DFT results

| Compound | Space group | Case | Method | Remark | Result |
|---|---|---|---|---|---|
| MnRh2Sn | I4/mmm, tetragonal | - | r2SCAN | - | density of states within about 0.4 eV of the Fermi level 0.264 states/eV per atom; highest zone-centre vibration of the computed cell 233.4 cm⁻¹; largest spin moment on one atom 4.141 μB |
| Ta3Nb4C2N5 | R3m, rhombohedral | pressure: 4 GPa | TASK | - | density of states within about 0.4 eV of the Fermi level 0.342 states/eV per atom |
| CuAl2O4 | I41/amd, tetragonal | - | r2SCAN | - | density of states within about 0.4 eV of the Fermi level 0.426 states/eV per atom; spin polarisation near the Fermi level -96.71 %; largest spin moment on one atom 0.668 μB |
| 3R-NbSe2 | - | - | r2SCAN+D3(BJ) | - | density of states within about 0.4 eV of the Fermi level 0.712 states/eV per atom |
| VNi2Al3 | P4/mmm, tetragonal | - | PBEsol | - | density of states within about 0.4 eV of the Fermi level 0.517 states/eV per atom |
| Ta2Mo3 | I4/mmm, tetragonal | neutral molybdenum vacancy (V_Mo) (14-fold site), calculated in a cell of 25 atoms | r2SCAN | - | density of states within about 0.4 eV of the Fermi level 0.677 states/eV per atom |
| Hf4Ta4Ti7Mn | P-43m, cubic | - | r2SCAN+SOC | - | density of states within about 0.4 eV of the Fermi level 1.424 states/eV per atom |
| D022 VAl3 | I4/mmm, tetragonal | germanium at the vanadium position (Ge_V), sublattice concentration 1/9 | vdW-DF2 | - | density of states within about 0.4 eV of the Fermi level 0.476 states/eV per atom |
| Mn4AlSnC2 | P-6m2, hexagonal | neutral carbon vacancy (V_C), calculated in a cell of 32 atoms | r2SCAN | not the ground state | density of states within about 0.4 eV of the Fermi level 0.480 states/eV per atom; spin polarisation near the Fermi level -37.66 %; net spin moment of the cell 43.08 μB; largest spin moment on one atom 3.101 μB |
| Ti6CN5 | P-3m1, trigonal | - | PBEsol | - | density of states within about 0.4 eV of the Fermi level 0.370 states/eV per atom; shear modulus (Hill average) 204.2 GPa; Young's modulus (Hill average) 497.7 GPa; elastic constant C11 554.0 GPa; elastic constant C12 156.2 GPa; elastic constant C13 175.8 GPa |
| Nb8ReN9 | Cm | close pair | HSE06 | - | density of states within about 0.4 eV of the Fermi level 0.202 states/eV per atom |
| La5Cd2Sn | I4/mcm, tetragonal | -1.2% equibiaxial strain in (001) | r2SCAN | - | density of states within about 0.4 eV of the Fermi level 1.197 states/eV per atom; energy relative to the unstrained cell 1.975 meV/atom; mean in-plane stress, positive in tension -0.807 GPa |